First-principles data

Within r²SCAN+rVV10 shifted to the HSE06 gap, Tl2Pu2TiS6 in C2/m is found to have a refractive index at long wavelengths of 2.93, an electronic permittivity of 8.57, a refractive index at 589 nm of 3.08, a birefringence at long wavelengths of 0.390, a birefringence at 589 nm of 0.697 and an onset of direct absorption at 1 per μm of 1.49 eV.